Calculated properties

1. Sc2Ni5RhB4 [#65]: r2SCAN-L DOS within ~0.4 eV of EF 0.525 states/eV per atom
2. TiN (100) [Fm-3m]/Ba2ZnN2 (001) [I4/mmm] stack, coincidence cell 2: r2SCAN+rVV10 shortest interatomic distance across the interface 1.83 angstrom, interface dipole 1.48 eV
3. YScZn6 [#123]: r2SCAN electric field gradient Vzz at Y -0.30 ×10²¹ V/m², asymmetry parameter of the electric field gradient at Y 0.00, electric field gradient Vzz at Sc 0.17 ×10²¹ V/m², asymmetry parameter of the electric field gradient at Sc 0.00, Sc quadrupolar coupling magnitude 0.897 MHz, highest pure quadrupole resonance frequency of scandium 0.192 MHz
4. SrGa2O4 [P21/c], Li on Sr's site, site 4e at 0.46 0.74 0.15: r2SCAN with HSE06 band edges full width at half maximum of the emission band at 300 K for electron capture at charge 0 0.77 eV
5. NdSb (100) [Fm-3m]/Ru2B3 (10-12) [P63/mmc] stack: r2SCAN+rVV10 ideal work of separation (W_sep) 2.38 J m-2, shortest interatomic distance across the interface 2.38 angstrom, Φ(NdSb) − Φ(Ru2B3) -1.05 eV
6. Y2Ru5B4 [#69]: r2SCAN ε2 at 3 eV excluding the intraband (Drude) term 13, ε2 at 5 eV excluding the intraband (Drude) term 8.2
7. tetragonal perovskite SrHfO3, Ni_{Hf}: r2SCAN with HSE06 band edges (remark: further charges may be stable; The perfect crystal gains by a distortion that a defect or a carrier set off in another calculation, so it is probably unstable at 0 K, and these numbers are for the undistorted form) transition level ε(2-/3-) measured from the VBM 5.72 eV
8. BaZnOSe [Cmcm], temperature: 300: Boltzmann equation in r2SCAN r2SCAN direction-averaged lattice thermal conductivity κL at 300 K 2.2 W m-1 K-1, lattice thermal conductivity along the least conductive direction at 300 K (BTE, r2SCAN) 1.50 W m-1 K-1, highest-to-lowest directional ratio of lattice thermal conductivity κl at 300 K obtained by solving the BTE with r2SCAN force constants 1.99, r2SCAN Boltzmann-equation mean phonon linewidth relative to frequency at 300 K 4.51 %, coherence fraction κC/(κP + κC) at 300 K from r2SCAN BTE calculations 10.12 %
9. Hf3FeIr2 [#123], +2.4% (001) biaxial strain: r2SCAN cell volume per atom 17.0 Å³/atom
10. C16H13ClN2S [#2]: r2SCAN+rVV10 C–H nearest-neighbor distance 1.08 angstrom, C–N nearest-neighbor distance 1.16 angstrom, nearest-neighbour C–C distance 1.37 angstrom, C–S nearest-neighbor distance 1.72 angstrom, C–Cl nearest-neighbor distance 1.74 angstrom
11. Ag3InGa2Se6 [#12]: HSE06 DOS within ~0.4 eV of EF 0.208 states/eV per atom
12. KRbLa2O4 [#187]: evGW@r2SCAN computed E_gap 5.93 eV
13. Ag2S [#19]: HSE06 with spin–orbit coupling intrinsic carrier concentration at 300 K 1.1e+18 cm^-3, intrinsic carrier concentration at 600 K 7.6e+18 cm^-3, intrinsic carrier concentration at 900 K 1.9e+19 cm^-3
14. P41212 SiO2(101) on C2/c Ta2O5(100): r2SCAN+rVV10 shortest interatomic distance across the interface 1.64 angstrom
15. YVFe4 [#216]: r2SCAN relative change in magnetic moment per unit volumetric strain, (dM/M)/(dV/V) 0.79, bulk modulus of elasticity 117 GPa
16. Ca3YFe4Sn12 [#223], double counting: fixed, bands: pbesol, kelvin: 600: PBEsol+DMFT at 600 K with a fixed double counting magnetic-ion contribution to the states at the poorer edge of the DMFT gap (0 if there is no gap or a wide band sets it) 0.00 %
17. Li2SrGeS4 [I-42m], (100) surface: r2SCAN E_surf 0.50 J m-2
18. Chevrel-type CdMo6S8: r2SCAN elastic stiffness constant C11 82.3 GPa, elastic stiffness constant C12 47.5 GPa, elastic stiffness constant C13 51.6 GPa, elastic stiffness constant C33 216 GPa, elastic stiffness constant C44 26.3 GPa, elastic stiffness constant C14 11.2 GPa
19. Zn2TiF8 [#12], n-type carriers: r2SCAN with spin–orbit coupling (remark: The electrons are so heavy that they may hop rather than move in bands, which the calculation assumes) S (600 K, doping 1e+18 cm⁻³) -804 μV K⁻¹, S (600 K, doping 1e+19 cm⁻³) -606 μV K⁻¹, S (600 K, doping 1e+20 cm⁻³) -408 μV K⁻¹, S (600 K, doping 1e+21 cm⁻³) -213 μV K⁻¹
20. Y0.967Ru0.033N [#225], configurationally random alloy: r2SCAN ΔH_mix 3.0 meV atom⁻¹, Ω (regular solution model) 0.186 eV per shared site, net spin magnetic moment per atom 0.02 μB per atom, calculated density 5.93 g cm⁻³, volume in excess of the Vegard's law prediction -0.2 %
21. NiSiAsP2 [#8]: r2SCAN number of 3d electrons per nickel atom in filled states 8.8, band center ε_3d − EF of occupied Ni states -3.19 eV, number of 3p electrons per silicon atom in filled states 2.6, band center ε_3p − EF of occupied Si states -5.01 eV, number of 4s electrons per arsenic atom in filled states 1.6, band center ε_4s − EF of occupied As states -11.92 eV
22. TiO2 (101) [P42/mnm]/LiO (0001) [P63/mmc] heterostructure: r2SCAN+rVV10 with HSE06 band edges band offset VBM(TiO2) − VBM(LiO) -1.83 eV, band offset CBM(TiO2) − CBM(LiO) -2.82 eV
23. Cs2AgInCl6 double perovskite [Fm-3m]: r2SCANh computed E_gap 2.42 eV
24. wolframite-type ScTaO4 [#13], H_{i}: r2SCAN E_bind (single H interstitial) -1.95 eV, relaxation volume Ω_rel of an interstitial hydrogen atom 4.7 Å³, change in total magnetization of the cell upon insertion of one H atom 1 μ_B